{"compound": "C₁₀H₁₆N₂O₄", "space_group": "P2₁", "method": "r2SCAN+rVV10", "B/G": 3.43, "longitudinal speed of sound [km s⁻¹]": 3.51, "transverse wave speed cT [km s⁻¹]": 1.61, "average elastic wave velocity vm [km s⁻¹]": 1.81, "Debye temp. [K]": 262, "glass limit of κ_lat [W m-1 K-1]": 0.88}
{"compound": "BaIrSn₂Ge", "space_group": "I4mm", "method": "r²SCAN", "remark": "metallic, and in good metals electrons carry most of the heat", "B/G": 1.95, "longitudinal speed of sound [km s⁻¹]": 3.78, "transverse wave speed cT [km s⁻¹]": 2.09, "average elastic wave velocity vm [km s⁻¹]": 2.33, "Debye temp. [K]": 237, "glass limit of κ_lat [W m-1 K-1]": 0.52}
{"compound": "VTeSe4", "space_group": "P-1", "method": "r2SCAN+rVV10", "remark": "metallic, and in good metals electrons carry most of the heat", "B/G": 1.85, "longitudinal speed of sound [km s⁻¹]": 2.76, "transverse wave speed cT [km s⁻¹]": 1.55, "average elastic wave velocity vm [km s⁻¹]": 1.73, "Debye temp. [K]": 176, "glass limit of κ_lat [W m-1 K-1]": 0.38}
{"compound": "MgVPd₂", "space_group": "P4/mmm", "method": "r²SCAN", "remark": "metallic, and in good metals electrons carry most of the heat", "B/G": 2.05, "longitudinal speed of sound [km s⁻¹]": 5.16, "transverse wave speed cT [km s⁻¹]": 2.81, "average elastic wave velocity vm [km s⁻¹]": 3.13, "Debye temp. [K]": 377, "glass limit of κ_lat [W m-1 K-1]": 0.98}
{"compound": "SrRh", "space_group": "P6₃/mmc", "method": "r²SCAN", "remark": "metallic, and in good metals electrons carry most of the heat", "B/G": 2.36, "longitudinal speed of sound [km s⁻¹]": 3.99, "transverse wave speed cT [km s⁻¹]": 2.07, "average elastic wave velocity vm [km s⁻¹]": 2.32, "Debye temp. [K]": 229, "glass limit of κ_lat [W m-1 K-1]": 0.50}
{"compound": "CuV₃(PO₄)₆", "space_group": "R3", "method": "r²SCAN", "B/G": 1.40, "longitudinal speed of sound [km s⁻¹]": 6.40, "transverse wave speed cT [km s⁻¹]": 3.87, "average elastic wave velocity vm [km s⁻¹]": 4.28, "Debye temp. [K]": 551, "glass limit of κ_lat [W m-1 K-1]": 1.5}
{"compound": "CrMnB₃", "space_group": "Cmcm", "method": "r²SCAN", "remark": "metallic, and in good metals electrons carry most of the heat", "B/G": 1.15, "longitudinal speed of sound [km s⁻¹]": 9.32, "transverse wave speed cT [km s⁻¹]": 5.91, "average elastic wave velocity vm [km s⁻¹]": 6.50, "Debye temp. [K]": 968, "glass limit of κ_lat [W m-1 K-1]": 2.9}
{"compound": "Ba₂SrF₈", "space_group": "C2/m", "method": "r²SCAN", "B/G": 2.29, "longitudinal speed of sound [km s⁻¹]": 4.29, "transverse wave speed cT [km s⁻¹]": 2.25, "average elastic wave velocity vm [km s⁻¹]": 2.52, "Debye temp. [K]": 300, "glass limit of κ_lat [W m-1 K-1]": 0.78}
{"compound": "Pt₂CoAl", "space_group": "I4/mmm", "method": "r²SCAN", "remark": "metallic, and in good metals electrons carry most of the heat", "B/G": 2.24, "longitudinal speed of sound [km s⁻¹]": 4.90, "transverse wave speed cT [km s⁻¹]": 2.59, "average elastic wave velocity vm [km s⁻¹]": 2.90, "Debye temp. [K]": 360, "glass limit of κ_lat [W m-1 K-1]": 0.98}
{"compound": "umangite (Cu₃Se₂)", "method": "r²SCAN", "remark": "metallic, and in good metals electrons carry most of the heat", "B/G": 3.34, "longitudinal speed of sound [km s⁻¹]": 4.17, "transverse wave speed cT [km s⁻¹]": 1.93, "average elastic wave velocity vm [km s⁻¹]": 2.17, "Debye temp. [K]": 250, "glass limit of κ_lat [W m-1 K-1]": 0.67}
{"compound": "Ti6Al2Ge", "space_group": "P-62m", "method": "r²SCAN", "remark": "metallic, and in good metals electrons carry most of the heat", "B/G": 1.91, "longitudinal speed of sound [km s⁻¹]": 6.72, "transverse wave speed cT [km s⁻¹]": 3.73, "average elastic wave velocity vm [km s⁻¹]": 4.15, "Debye temp. [K]": 483, "glass limit of κ_lat [W m-1 K-1]": 1.2}
{"compound": "Mg₂P₂Se₆", "space_group": "R-3", "method": "r2SCAN+rVV10", "B/G": 1.52, "longitudinal speed of sound [km s⁻¹]": 3.59, "transverse wave speed cT [km s⁻¹]": 2.13, "average elastic wave velocity vm [km s⁻¹]": 2.35, "Debye temp. [K]": 243, "glass limit of κ_lat [W m-1 K-1]": 0.53}
{"compound": "LaRhAsF", "space_group": "P4/nmm", "method": "r²SCAN", "remark": "metallic, and in good metals electrons carry most of the heat", "B/G": 1.87, "longitudinal speed of sound [km s⁻¹]": 5.12, "transverse wave speed cT [km s⁻¹]": 2.86, "average elastic wave velocity vm [km s⁻¹]": 3.19, "Debye temp. [K]": 364, "glass limit of κ_lat [W m-1 K-1]": 0.89}
{"compound": "LaV(PO₄)₂", "space_group": "C2", "method": "r2SCAN+U", "B/G": 1.89, "longitudinal speed of sound [km s⁻¹]": 6.22, "transverse wave speed cT [km s⁻¹]": 3.47, "average elastic wave velocity vm [km s⁻¹]": 3.86, "Debye temp. [K]": 494, "glass limit of κ_lat [W m-1 K-1]": 1.4}
{"compound": "Sc₃MnB₇", "space_group": "Cmcm", "method": "r²SCAN", "remark": "metallic, and in good metals electrons carry most of the heat", "B/G": 1.02, "longitudinal speed of sound [km s⁻¹]": 10.5, "transverse wave speed cT [km s⁻¹]": 6.86, "average elastic wave velocity vm [km s⁻¹]": 7.52, "Debye temp. [K]": 1046, "glass limit of κ_lat [W m-1 K-1]": 2.9}
{"compound": "Mg₄AgSn", "space_group": "C2/c", "method": "r²SCAN", "remark": "metallic, and in good metals electrons carry most of the heat", "B/G": 2.53, "longitudinal speed of sound [km s⁻¹]": 4.11, "transverse wave speed cT [km s⁻¹]": 2.09, "average elastic wave velocity vm [km s⁻¹]": 2.34, "Debye temp. [K]": 249, "glass limit of κ_lat [W m-1 K-1]": 0.59}